| crystal | symmetry | system | method | remark | result |
|---|---|---|---|---|---|
| triclinic (N₂H₅)₂(C₂N₈) | P1̄, no. 2 | - | r²SCAN+rVV10 | - | n(C 2p) per atom summed over filled states 2.4; barycentre of the filled part of the C 2p band referenced to the valence band edge Ev -5.78 eV; n(H 1s) per atom summed over filled states 0.5; barycentre of the filled part of the H 1s band referenced to the valence band edge Ev -6.87 eV; n(N 2p) per atom summed over filled states 3.5; barycentre of the filled part of the N 2p band referenced to the valence band edge Ev -4.37 eV |
| monoclinic AgCuIn | Cc, no. 9 | - | MS0 | - | average DOS within approximately ±0.4 eV of the Fermi level 0.209 states/eV per atom |
| monoclinic Mg₆SSe₅ | C2/m, no. 12 | F_{S}, in the growth limit that most favours this defect | r²SCAN with HSE06 band edges | - | charge-state +1 formation energy (EF at the VB maximum) -1.04 eV; charge-state 0 formation energy (EF at the VB maximum) 1.73 eV; charge-state -1 formation energy (EF at the VB maximum) 5.05 eV |
| tetragonal BiInNi₂Zr₂ | I4̄2d, no. 122 | - | HSE06 + SOC | - | conductivity-to-relaxation-time ratio (undoped, a direction, 300 K) 0.00028 ×10¹⁸ per Ω m s; conductivity-to-relaxation-time ratio (undoped, a direction, 600 K) 0.10 ×10¹⁸ per Ω m s; conductivity-to-relaxation-time ratio (undoped, a direction, 900 K) 0.97 ×10¹⁸ per Ω m s; undoped conductivity σ along lattice vector c divided by scattering time τ at 300 K 0.00024 ×10¹⁸ per Ω m s; undoped conductivity σ along lattice vector c divided by scattering time τ at 600 K 0.098 ×10¹⁸ per Ω m s; undoped conductivity σ along lattice vector c divided by scattering time τ at 900 K 0.88 ×10¹⁸ per Ω m s |
| cubic AgAlScZn | F4̄3m, no. 216 | (110) slab, 6.8 Å thick film | DFT-r2SCAN | - | average distance from each atom to its closest neighbor 2.748 Å; film thickness t from the outermost nuclear positions 5.075 Å; minimum interatomic distance 2.712 Å |
| tetragonal BiFMgO₂ | P4mm, no. 99 | - | r²SCAN+rVV10 | - | Bi phonon band center 113 cm-1; Mg phonon band center 365 cm-1; O phonon band center 436 cm-1; F phonon band center 223 cm-1 |
| monoclinic AsS₂Sc | C2/c, no. 15 | - | DFT-r2SCAN | - | average DOS within approximately ±0.2 eV of the Fermi level 0.201 states/eV per atom |
| rhombohedral O₆PuSr₃ | R3̄, no. 148 | - | DFT-r2SCAN | - | spontaneous magnetization 0.13 T |
| hexagonal La₂O₃ | - | (F_{O}–Zr_{La}) defect complex | DFT-HSE06 | - | E(+2/+1) - E_VBM 4.62 eV; E_CBM - E(+2/+1) 0.68 eV; E(+1/0) - E_VBM 4.65 eV; E_CBM - E(+1/0) 0.66 eV |
| SrIr5Zn7 | Imm2 | - | DFT-r2SCAN | - | g(EF) 0.46 per eV per atom |
| Sc4Co2Ru | R-3m | - | DFT-r2SCAN | - | total magnetic moment per atom 0.00 μB/atom |
| TiNb2AuN | P4/mmm | - | DFT-r2SCAN | - | average QTAIM charge of Ti 1.38 e; average QTAIM charge of Nb 1.17 e; average QTAIM charge of Au -1.80 e; average QTAIM charge of N -1.92 e |
| orthorhombic La₂Mg₅ | Ibam, no. 72 | - | DFT-r2SCAN | - | real part ε1 of the complex permittivity for 633 nm light -9.2; ε2 at 633 nm 21 |
| lithium(100)/Ti₆Ge₅(010) | - | - | r²SCAN+rVV10 | - | work of separation (WoS) 1.99 J m-2; closest atomic contact across the interface 2.48 Å; Φ(film) − Φ(substrate) -1.86 eV |
| orthorhombic perovskite barium titanate (010)/cubic zinc sulfide (100) | - | - | r²SCAN+rVV10 | - | work of separation (WoS) 1.26 J m-2; closest atomic contact across the interface 1.91 Å; interfacial dipole shift -2.01 eV |
| SrSn₂As₂(0001)/indium monoselenide (0001) [P6̄m2] | - | - | r²SCAN+rVV10 | this method failed a lab check: work of separation | work of separation (WoS) 0.30 J m-2 |
| tetragonal CoSc₄Zr | P4/mmm, no. 123 | - | DFT-r2SCAN | - | ρλ along the worst axis 22.3 ×10⁻¹⁶ Ω m²; current spin polarization 22 % |
| rhombohedral BNaS₂ | R3̄c, no. 167 | Si_{B}, in the growth limit that most favours this defect | r²SCAN with HSE06 band edges | - | formation energy (EF = Eg/2) 2.22 eV |
| Sc5Cu2Ga5 | C2/m | - | DFT-r2SCAN | - | real part ε1 of the complex permittivity for 633 nm light 4.0; ε2 at 633 nm 22 |
| monoclinic Mo₂OsTi₈ | C2/m, no. 12 | - | DFT-r2SCAN | - | principal component of the electric field gradient at the molybdenum site 12.4 ×10²¹ V/m²; Mo quadrupolar asymmetry parameter ηQ 0.19; size of the Mo NMR quadrupolar coupling CQ 6.60 MHz; highest Mo NQR frequency 1.97 MHz |
| tetragonal AlCuHg₂Se₄ | I4̄, no. 82 | Hᵢ, in the growth limit that most favours this defect | r²SCAN+rVV10 with HSE06 band edges | - | charge-state +1 formation energy (EF at the VB maximum) 0.78 eV; charge-state 0 formation energy (EF at the VB maximum) 1.65 eV; charge-state -1 formation energy (EF at the VB maximum) 3.09 eV |
| orthorhombic Ni₂Si₃Zr₂ | Cmcm, no. 63 | - | r²SCAN+rVV10 | - | adhesion energy per unit area on Cu(111) calculated with r2SCAN+rVV10 2.87 J m-2; γ_int with Cu(111) (r²SCAN+rVV10) 0.68 J m-2; r2SCAN+rVV10 wetting ratio with Cu(111) 0.77 |
| rhombohedral KPrS₂ | R3̄m, no. 166 | (101̄1) slab, outermost layer a half layer of K, subsurface S | r²SCAN+rVV10 | 4f levels left out | theoretical Eg,surf 2.29 eV |
| monoclinic Au₂PuRb₂Se₄ | C2/m, no. 12 | - | r²SCAN+rVV10 | - | total magnetic moment per atom 0.00 μB/atom |